First-principles data

Q: What does hybrid DFT (HSE06) give for NiCl₃ in P312, no. 149?
A: The calculated band-gap energy is 1.77 eV.

Task: estimate the r2SCAN+rVV10 result for Pu₃ICl₇ in P3m1, no. 156.
Answer: plutonium site moment 4.96 μB and iodine site moment -0.04 μB

Task: estimate the MS2 result for NaAlS2 in R3m.
Answer: me* 0.46 m₀

Task: estimate the DFT (r2SCAN) result for V₄GeAsN₂ in P6̄m2, no. 187.
Answer: ρ_calc 6.62 g/cc

Q: What does r2SCAN+U give for Pu₂CeO₆ in P3̄m1, no. 164?
A: The nearest-neighbour Pu–O distance is 2.33 Å and the nearest-neighbour Ce–O distance is 2.34 Å.

Q: What does DFT (r2SCAN) give for InRuCoZr in F4̄3m, no. 216?
A: The magnetic moment is 0.00 μB/atom.

Q: What does DFT (r2SCAN) give for CoSr₂N₂ in I4/mmm, no. 139?
A: The ρ_calc is 4.70 g/cc, the energy relative to competing phases is -3 meV per atom and the cohesive energy (E_coh) is 4.26 eV per atom.

Q: What does hybrid DFT (HSE06) give for PdPtAl₂ in P4/mmm, no. 123?
A: The lowest zone-center optical phonon frequency (negative if imaginary) is 70.39 1/cm.

Q: What does r2SCAN+U give for Cu₂Ni₄Te₃O₁₂ in P1̄, no. 2?
A: The rigidity modulus is 45 GPa and the tensile modulus is 116 GPa.

Task: estimate the r2SCAN+rVV10 result for Zn₂TeSe in I4̄2d, no. 122.
Answer: vibrational free energy at 50 K 25 meV per atom, vibrational free energy at 100 K 20 meV per atom, vibrational free energy at 200 K -3 meV per atom, vibrational free energy at 298 K -38 meV per atom, vibrational free energy at 600 K -187 meV per atom and vibrational free energy at 1000 K -444 meV per atom

Q: What does r2SCAN+U give for ZnNiCrO₉P₂ in Pnma, no. 62?
A: The Vzz(Zn) is 2.97 ×10²¹ V/m², the EFG asymmetry (Zn) is 0.58, the magnitude of the Zn quadrupole coupling constant is 8.77 MHz, the highest ν_NQR(Zn) is 2.49 MHz, the Vzz(Ni) is 4.02 ×10²¹ V/m² and the EFG asymmetry (Ni) is 0.89.

Task: estimate the DFT (r2SCAN) result for a randomly mixed alloy of LaRh₁₋ₓPtₓ (x = 0.767) in Cmcm, no. 63.
Answer: V/N 24.9 Å3/atom

Task: estimate the hybrid DFT (HSE06) result for ScGaAl2N4 in Cm.
Answer: calculated lowest direct band-gap energy E_dir 4.564 eV

Task: estimate the r2SCAN+rVV10 result for silicon boron oxynitride glass (B/(Si+B) = 0.23, N/(N+O) = 0.77) (remark: a learned potential made the glass).
Answer: clamped-ion relative permittivity 3.59 and static dielectric constant 7.17

Q: What does r2SCAN+rVV10 give for PaAc₂Cs₃Te₆ in C2/m, no. 12?
A: The nearest-neighbour Pa–Te distance is 3.20 Å, the nearest-neighbour Ac–Te distance is 3.34 Å and the nearest-neighbour Cs–Te distance is 3.79 Å.

Q: What does DFT (r2SCAN) give for HfTiAg2Ge4 in P4mm?
A: The DOS(EF) is 0.40 per eV per atom.